DFT results

[DFT (r2SCAN)] Ba3Fe2NbO9 (P-3m1), La substituting for Ba (La(Ba)) (site 2 of 2), doped with 11.1% lanthanum: density of states within about 0.4 eV of the Fermi level = 0.138 states/eV per atom, spin polarisation near the Fermi level = 56.97 %, net spin moment of the cell = 28 μB, largest spin moment on one atom = 3.887 μB
[DFT (LDA)] Y2Sc2BiTe3 (Cmmm): density of states within about 0.4 eV of the Fermi level = 0.589 states/eV per atom, energy of mixing from Sc4BiTe3 and Y4BiTe3 in the Cmmm structure = 22.03 meV/atom
[DFT (r2SCAN)] Ga6N5Sb (Pm): density of states within about 0.4 eV of the Fermi level = 0.102 states/eV per atom
[DFT (r2SCAN)] Co6Lu3ScTi2 (Cm) (remark: doubtful): density of states within about 0.4 eV of the Fermi level = 0.428 states/eV per atom, spin polarisation near the Fermi level = 30.36 %, largest spin moment on one atom = 1.264 μB, energy of mixing from Sc2TiCo3 and Lu2TiCo3 in the Cmmm structure = 5.044 meV/atom
[DFT (PBEsol)] Ir2Si (Pnma), As substituting for Si (As(Si)), 1/8 substitution: density of states within about 0.4 eV of the Fermi level = 0.508 states/eV per atom
[rev-vdW-DF2] Ca2Pd3Sb4 (I4/mmm): density of states within about 0.4 eV of the Fermi level = 0.413 states/eV per atom
[r2SCAN+SOC] Pd3Te2 (Cmcm), Cd substituting for Pd (Cd(Pd)) (9-fold site), doped with 16.7% cadmium: density of states within about 0.4 eV of the Fermi level = 0.475 states/eV per atom
[HSE06+D3(BJ)] S4Se4VW3 (Imm2): density of states within about 0.4 eV of the Fermi level = 0.178 states/eV per atom
[hybrid DFT (HSE06)] FeGaMn (Pnma): density of states within about 0.4 eV of the Fermi level = 0.313 states/eV per atom, spin polarisation near the Fermi level = -7.85 %, largest spin moment on one atom = 3.966 μB
[DFT (PBEsol)] C15 LaRh2, Co substituting for Rh (Co(Rh)), 1/16 substitution: density of states within about 0.4 eV of the Fermi level = 0.806 states/eV per atom
[DFT (LDA)] OS2Se3Sn4Te2 (Pm), +2.4% biaxial strain parallel to (001), zero out-of-plane strain: density of states within about 0.4 eV of the Fermi level = 0.236 states/eV per atom
[DFT (PBEsol)] La2Cu2O5 (Pbam), +1.6% biaxial strain in the (100) plane, other dimensions held: density of states within about 0.4 eV of the Fermi level = 0.247 states/eV per atom, energy relative to the unstrained cell = 5.553 meV/atom, mean in-plane stress, positive in tension = 4.429 GPa
[DFT (LDA)] HfMo2N4TiV4 (Pmm2), m/n superlattice, m = 1, n = 1: density of states within about 0.4 eV of the Fermi level = 0.659 states/eV per atom
[hybrid DFT (HSE06)] A15 AuNb3: density of states within about 0.4 eV of the Fermi level = 1.032 states/eV per atom
[HSEsol] Hf2N4Ti3 (P-3m1), Mn substituting for Ti (Mn(Ti)) (3-fold site), 1/12 substitution: density of states within about 0.4 eV of the Fermi level = 0.294 states/eV per atom, spin polarisation near the Fermi level = -1.10 %, largest spin moment on one atom = 3.804 μB
[DFT (r2SCAN)] Ta8Co2AlGa (P422), -3% biaxial strain in the (001) plane: density of states within about 0.4 eV of the Fermi level = 0.708 states/eV per atom, energy relative to the unstrained cell = 41.93 meV/atom, mean in-plane stress, positive in tension = -14.14 GPa
[hybrid DFT (HSE06)] HfSbTe (C2/m): density of states within about 0.4 eV of the Fermi level = 0.178 states/eV per atom
[BEEF-vdW] As3Bi3GaIn5 (P3m1): density of states within about 0.4 eV of the Fermi level = 0.130 states/eV per atom
[DFT (LDA)] Al4Mo3N4Ti5 (P3m1): density of states within about 0.4 eV of the Fermi level = 0.546 states/eV per atom
[DFT (r2SCAN)] Nb5Ga6 (Cmmm): density of states within about 0.4 eV of the Fermi level = 0.375 states/eV per atom
[HISS] Sc6PtSe2 (P-62m), neutral Pt-on-Sc antisite (4-fold site), 27-atom cell: density of states within about 0.4 eV of the Fermi level = 0.539 states/eV per atom
[DFT (LDA)] CdCrPt2 (P4/mmm): density of states within about 0.4 eV of the Fermi level = 0.696 states/eV per atom, largest spin moment on one atom = 1.625 μB
[TM] NbO6Sr2Ta (P4/mmm): density of states within about 0.4 eV of the Fermi level = 0.249 states/eV per atom
[r2SCAN+SOC] LuPdAl (Pnma), -3% uniaxial strain along [001]: density of states within about 0.4 eV of the Fermi level = 0.430 states/eV per atom